Calculated properties

r²SCAN gives CsAu5Ga9 [P63/mmc] a minimum gold–gallium bond distance d_min of 2.55 Å, a Ga–Ga nearest-neighbor distance of 2.57 Å and a minimum cesium–gold bond distance d_min of 3.98 Å.
r²SCAN gives PdPt₆Cu₅ [P2/m, no. 10] a minimum platinum–copper bond distance d_min of 2.63 Å and a minimum palladium–platinum bond distance d_min of 2.69 Å.
r²SCAN+rVV10 gives potassium tetrachlorostannate(II) [Cmmm, no. 65] a minimum tin–chlorine bond distance d_min of 2.83 Å and a minimum potassium–chlorine bond distance d_min of 3.11 Å.
r²SCAN gives NaBaB9O15 [R3c] a minimum boron–oxygen bond distance d_min of 1.35 Å, a minimum sodium–oxygen bond distance d_min of 2.30 Å and a minimum barium–oxygen bond distance d_min of 2.83 Å.
r²SCAN gives Y₃Mg₃PtCuZn [P6̄, no. 174] a minimum magnesium–copper bond distance d_min of 2.69 Å, a minimum magnesium–zinc bond distance d_min of 2.92 Å and a minimum yttrium–platinum bond distance d_min of 2.94 Å.
r²SCAN predicts that DyNi₁₀Si₂ [P4/nmm, no. 129] has a minimum nickel–silicon bond distance d_min of 2.29 Å, a Ni–Ni nearest-neighbor distance of 2.37 Å and a minimum dysprosium–nickel bond distance d_min of 2.87 Å.
r²SCAN predicts that FeCo3 [P-1] has a minimum iron–cobalt bond distance d_min of 2.42 Å and a Co–Co nearest-neighbor distance of 2.43 Å.
r²SCAN+rVV10 predicts that Rb₂(C₆HO₄Cl₂)₂(C₆H₂O₄Cl₂)·6H₂O [P1̄, no. 2] has a minimum hydrogen–oxygen bond distance d_min of 0.98 Å, a minimum carbon–oxygen bond distance d_min of 1.23 Å, a C–C nearest-neighbor distance of 1.37 Å, a minimum carbon–chlorine bond distance d_min of 1.71 Å and a minimum rubidium–oxygen bond distance d_min of 2.90 Å.
r²SCAN gives MnPdCuAu [I4̄m2, no. 119] a minimum manganese–gold bond distance d_min of 2.72 Å, a minimum manganese–palladium bond distance d_min of 2.72 Å and a minimum palladium–copper bond distance d_min of 2.72 Å.
r²SCAN+rVV10 gives KAgPS₃ [C2/m, no. 12] a minimum phosphorus–sulfur bond distance d_min of 1.99 Å, a minimum silver–sulfur bond distance d_min of 2.37 Å and a minimum potassium–sulfur bond distance d_min of 3.29 Å.
r²SCAN predicts that LiPTeO₅ [P1̄, no. 2] has a minimum phosphorus–oxygen bond distance d_min of 1.50 Å, a minimum tellurium–oxygen bond distance d_min of 1.92 Å and a minimum lithium–oxygen bond distance d_min of 1.96 Å.
r²SCAN+rVV10 predicts that RbKPS₄ [P2₁/m, no. 11] has a minimum phosphorus–sulfur bond distance d_min of 2.00 Å, a minimum potassium–sulfur bond distance d_min of 3.21 Å and a minimum rubidium–sulfur bond distance d_min of 3.27 Å.
r²SCAN gives Mg₃Pt₂Au [P4/mmm, no. 123] a minimum magnesium–platinum bond distance d_min of 2.72 Å and a minimum magnesium–gold bond distance d_min of 2.85 Å.
r²SCAN gives Ta₂V₃Sn [P6₃/mmc, no. 194] a V–V nearest-neighbor distance of 2.36 Å, a minimum vanadium–tin bond distance d_min of 2.67 Å and a minimum tantalum–tin bond distance d_min of 2.97 Å.
r²SCAN predicts that PtCu₅Au₆ [Immm, no. 71] has a minimum copper–gold bond distance d_min of 2.65 Å and a minimum platinum–copper bond distance d_min of 2.79 Å.
r²SCAN predicts that Ru2Si3 [Pbcn] has a minimum ruthenium–silicon bond distance d_min of 2.32 Å.